Simulation summary

CdAg4Ca4 (space group I4/mmm), metal: Ca, role: anode | r²SCAN | average potential for calcium uptake down to 0.05 V: 0.09 V | specific capacity for calcium down to 0.05 V: 330 mAh/g | volumetric change when discharged against calcium to a 0.05 V cut-off: 64 %